Compound	Space group	Functional	Result
Pt4Sb2Te2Cl	P2/m	DFT-r2SCAN	magnetic moment 0.00 μB/formula unit
Ga₂Al(AsO₄)₃	C2	DFT-HSE06	total spin moment 0.00 μB/formula unit